Calculated properties

ReOs₂ (Pnma, No. 62)
functional: r2SCAN meta-GGA
net magnetic moment: 0.00 μB per formula unit

CrGa3 (I4/mmm)
functional: r2SCAN meta-GGA
remark: not the ground state
magnetic moment: 2.62 μB/formula unit

TaIrGe (P6̄2m, No. 189)
functional: r2SCAN meta-GGA
remark: the magnetic order is undecided
total magnetic moment: 0.15 μB/formula unit

Gd₂CTe (P6₃/mmc, No. 194)
functional: r2SCAN meta-GGA
total spin moment per formula unit: 0.00 μB

Li₃Ba₄CuP₄ (P6₃/mmc, No. 194)
functional: r2SCAN+rVV10
magnetic moment: 0.00 μB per formula unit

indium antimonate (InSbO₄) (P2₁/c, No. 14)
functional: optB86b-vdW
total magnetic moment: 0.00 μB/formula unit

MnFe2Ge (P4/mmm)
functional: AM05
total magnetic moment per formula unit: 6.19 μB

Ti₃Rh (Pm3̄n, No. 223)
functional: DFT (PBE)
magnetic moment: 0.00 μB/formula unit

Hf8FeCoZn2 (I4/mmm)
functional: HSE06 hybrid DFT
remark: another spin order may be lower
net magnetic moment: 1.61 μB per formula unit

iron chromium sulfide (FeCr₂S₄) (Fd3̄m, No. 227)
functional: HSE06 hybrid DFT
net magnetic moment: 2.00 μB/formula unit

PbInHfF₇ (Cm, No. 8)
functional: HSE06 hybrid DFT
net magnetic moment: 0.00 μB per formula unit

Mn₂Ni₂GeSi (Pmn2₁, No. 31)
functional: r2SCAN meta-GGA
net moment per formula unit: 6.33 μB